Computed values

PBEsol gives Pt1 Te3 Y4 in Pm-3m a conventional cell volume (Z = 1) of 215.9 Å³. r²SCAN+U+rVV10 predicts that vanadium(IV) sulfide (VS2) in P1 has a conventional cell volume (42 atoms) of 783.3 Å³ and a volume per atom of 18.65 Å³. r²SCAN+rVV10 predicts that Au1 Cl3 Cs4 in P4/mmm has a conventional cell volume (Z = 1) of 278.8 Å³ and a volume per atom of 34.85 Å³. r2SCAN gives Ni1 Ti2 in I4/mcm a conventional cell volume (Z = 4) of 179.3 Å³. PBEsol gives NbNi3 in P63/mmc a conventional cell volume (Z = 2) of 94.97 Å³ and a volume per atom of 11.87 Å³. PBEsol predicts that O2 Sn1 Th2 in I4/mmm has a conventional cell volume (10 atoms) of 201.5 Å³ and a volume per atom of 20.15 Å³. PBEsol predicts that Co4 Rh3 in R-3m has a conventional cell volume (hexagonal axes) of 252.6 Å³ and a number of atoms in the cell of 21. PET-MAD-S 1.6 (machine-learned potential) gives N3 Ti2 Zr1 in I4/mmm a conventional cell volume of 126.7 Å³ and a number of formula units Z of 2. PBEsol gives Ba2 In2 Se5 in Pbca a conventional cell volume (Z = 8) of 2164 Å³. HISS predicts that Al1 Mn1 Ni2 in Fm-3m (remark: doubtful) has a conventional cell volume of 199.2 Å³, a number of formula units Z of 4 and a volume per atom of 12.45 Å³. PBEsol gives Au3 Ba1 Ga2 in P-3m1 a conventional cell volume of 131.9 Å³ and a number of formula units Z of 1. r2SCAN gives Au3 Co1 Sb8 in R-3 a conventional cell volume (hexagonal axes) of 856.4 Å³ and a number of atoms in the cell of 36. PBEsol predicts that Al2 Ga3 P2 Sb3 in R3m has a conventional cell volume (hexagonal axes) of 752.8 Å³, a number of formula units Z of 3 and a volume per atom of 25.09 Å³. r²SCAN+rVV10 predicts that ordered Mg0.5Hg0.5Se in I-42d has a conventional cell volume (16 atoms) of 440.0 Å³. r2SCAN predicts that Cu3 Ge2 Ni3 Si1 in P-62m has a conventional cell volume of 106.5 Å³ and a number of atoms in the cell of 9. r2SCAN gives Pt3 Ru4 in Pnma a conventional cell volume (28 atoms) of 399.6 Å³. PET-MAD-S 1.6 (machine-learned potential) predicts that Si6 Ta2 V1 in C222 has a conventional cell volume of 246.0 Å³, a number of atoms in the cell of 18 and a volume per atom of 13.66 Å³. Stillinger-Weber (force field) predicts that Hg4 S1 Se1 Te2 in P3m1 has a conventional cell volume of 478.6 Å³ and a number of atoms in the cell of 16. r2SCAN gives WPt8 in I4/mmm a conventional cell volume (18 atoms) of 274.9 Å³. r²SCAN+rVV10 gives kravtsovite (PdAg2S) a conventional cell volume (Z = 4) of 272.2 Å³ and a volume per atom of 17.01 Å³. PBEsol predicts that N3 Ti2 W2 in I4/mmm has a conventional cell volume (Z = 2) of 147.2 Å³. AM05 gives ferroelectric orthorhombic hafnium dioxide a conventional cell volume (12 atoms) of 130.6 Å³. r2SCAN predicts that EuMgRuH6 in F-43m has a conventional cell volume (36 atoms) of 353.5 Å³. r²SCAN+U+rVV10 gives Cl6 Cu1 Mn2 in C2/m a conventional cell volume of 399.1 Å³ and a number of atoms in the cell of 18. r²SCAN+rVV10 gives C13H17BrO5S in P21 a conventional cell volume (74 atoms) of 722.2 Å³. HISS predicts that Ca6 F1 N1 Si1 Sn1 in F-43m has a conventional cell volume of 904.5 Å³ and a number of atoms in the cell of 40. r2SCAN predicts that Ba8 In2 Pt1 in C2/m has a conventional cell volume of 959.6 Å³ and a number of formula units Z of 2. PBEsol predicts that Ni1 Sb2 Sn1 in R3m has a conventional cell volume (hexagonal axes, 12 atoms) of 331.1 Å³ and a volume per atom of 27.59 Å³. r2SCAN predicts that stannite-type copper manganese tin sulfide has a conventional cell volume (16 atoms) of 325.1 Å³. optB88-vdW gives Pt1 S2 Se2 Ti1 in P-3m1 a conventional cell volume of 127.2 Å³ and a number of atoms in the cell of 6. MACE-MPA-0 (machine-learned potential) gives Cr1 Mo2 N4 Nb1 in P-3m1 a conventional cell volume of 79.06 Å³ and a number of atoms in the cell of 8. r²SCAN+rVV10 predicts that Ta4Cr3 in P6/mmm has a conventional cell volume of 106.5 Å³ and a number of atoms in the cell of 7.